gold (Au) (Im-3m, cubic) was studied in GGA-PBEsol, where its conventional cell volume (2 atoms) equals 34.07 Å³ and its volume per atom equals 17.04 Å³.

Within PET-OMat-S (machine-learned potential), Sr4O3F2 (C2/m, monoclinic) is found to have a conventional cell volume of 350.8 Å³ and a number of formula units Z of 2.

Within r²SCAN, MgScAlSe4 (P4122) is found to have a conventional cell volume of 652.4 Å³ and a number of formula units Z of 4.

Within GGA-PBEsol, CaSc4Ga5 (P4/mmm) is found to have a conventional cell volume of 190.7 Å³, a number of formula units Z of 1 and a volume per atom of 19.07 Å³.